First-principles data

According to r²SCAN with HSE06 band edges, Pb on Bi's site in Ba3Bi2(PO4)4 [C2/c] (in the growth that favours it most) has an energy of formation for net charge +1 with the electron chemical potential at the VBM of 0.13 eV and an energy of formation for net charge -1 with the electron chemical potential at the VBM of 2.35 eV.
According to r²SCAN with HSE06 band edges, N on the S site (N_S) in alpha-yttrium sulfide fluoride (in the growth that favours it most) has an energy of formation for net charge +1 with the electron chemical potential at the VBM of 1.65 eV and an energy of formation for net charge -1 with the electron chemical potential at the VBM of 3.43 eV.
At the r²SCAN+rVV10 with HSE06 band edges level, Li on the Mg site (Li_Mg) in tetragonal ordered Mg0.4Cd0.6Se [I-4m2, tetragonal] (in the growth that favours it most) (remark: further charges may be stable) shows an energy of formation for net charge +1 with the electron chemical potential at the VBM of 1.12 eV, an energy of formation for net charge 0 with the electron chemical potential at the VBM of 1.09 eV and an energy of formation for net charge -1 with the electron chemical potential at the VBM of 1.49 eV.
According to r²SCAN with HSE06 band edges, the Ti interstitial (Ti_i) in orthorhombic Si2(CN2)N2 [Aea2, orthorhombic] (in equilibrium with the phases into which the crystal would decompose) has an energy of formation for net charge +4 with the electron chemical potential at the VBM of -0.16 eV, an energy of formation for net charge +2 with the electron chemical potential at the VBM of -0.05 eV, an energy of formation for net charge +1 with the electron chemical potential at the VBM of 1.98 eV, an energy of formation for net charge 0 with the electron chemical potential at the VBM of 4.66 eV and an energy of formation for net charge -1 with the electron chemical potential at the VBM of 8.40 eV.